Simulation summary

Crystal; Symmetry; Theory; Cell volume [Å³]; Number of atoms in the cell; Volume per atom [Å³]
Zn2GaSiAs4; I-42m; r²SCAN; 350.2; 16; 21.89